DFT results

r²SCAN+SOC predicts that holes in the valence band of beta-Ti$_{4}$Bi$_{2}$O$_{11}$ has a thermoelectric power (TEP) at 300 K with doping of 1e+18 per cubic centimetre of 648 μV/K, a thermoelectric power (TEP) at 300 K with doping of 1e+19 per cubic centimetre of 450 μV/K, a thermoelectric power (TEP) at 300 K with doping of 1e+20 per cubic centimetre of 252 μV/K and a thermoelectric power (TEP) at 300 K with doping of 1e+21 per cubic centimetre of 65 μV/K. HSE06 predicts that a vacancy on the Cu sublattice ($\mathrm{V_{Cu}}$) in CuNbS$_{3}$ (copper niobium sulfide) (Pnma) has a transition level (-1/+1) above E$_{v}$ of 0.14 eV and a transition level (-1/+1) below E$_{c}$ of 0.87 eV. r²SCAN+rVV10 predicts that the 121Sb Mössbauer spectrum of PdSb3 (Im-3) has a Sb isomer shift δ (vs. InSb) of -1.64 mm/s, a quadrupolar coupling constant at the Sb nucleus of -3.51 mm/s, an EFG V$_{zz}$ (Sb) of 8.00 ×10²¹ V/m² and an EFG asymmetry parameter η at the Sb site of 0.82. r²SCAN+rVV10 gives SbTe$_{3}$ (C2/m) a calculated VBM–CBM gap of 0.00 eV. r²SCAN+rVV10 with HSE06 band edges predicts that P3121 GeO2(10-10) on P63/mmc InGaO3(0001) has a valence band offset ΔE$_{v}$ (positive if lower in the substrate) of 0.03 eV and a conduction band offset ΔE$_{c}$ (positive if lower in the substrate) of 2.16 eV. r²SCAN+rVV10 gives a Pt(100) contact to ML MoS$_{2}$ an unrelaxed work of separation W$_{sep}$ of 1.695 J/m², a vertical separation d$_{z}$ at the interface of 2.225 angstrom, a work function Φ of the contact of 5.825 eV and a shift of the vacuum level caused by the 2D overlayer of -0.739 eV. r²SCAN predicts that AcHS (P63/mmc) (at 300 K) has a size of cubic forces relative to harmonic forces in per cent for classical thermal motion of 16, a percentage share of four-phonon interactions in the scattering of heat-conducting phonons of 7 and a coherence contribution to lattice thermal conductivity in percent of 1. HSE06 predicts that BaPt$_{2}$Se$_{3}$ (barium platinum selenide) (P4$_{1}$2$_{1}$2) has a calculated VBM–CBM gap of 1.85 eV. r²SCAN gives the (31-2) surface of Co8Pt3 (C2/m) a γ$_{surf}$ of 1.93 J/m². r²SCAN+rVV10 gives MgGa$_{2}$Br$_{8}$ (magnesium gallium bromide) (C2/m) an electron m* (∥ a) of 0.37 m0, an effective mass of electrons along the crystallographic b axis of 0.50 m0 and an electron effective mass perpendicular to the ab plane of 0.89 m0. r²SCAN with HSE06 band edges predicts that a Mg antisite on the Al site ($\mathrm{Mg_{Al}}$) in CaTi2O4-type Al$_{2}$MgO$_{4}$ (remark: further charges may be stable) has a PL band width W(300 K) for electron capture by the 0 state of 0.81 eV. r²SCAN gives pseudowollastonite-type SrGeO$_{3}$(10$\bar{1}$) surface a valence band maximum below the vacuum level of 6.63 eV.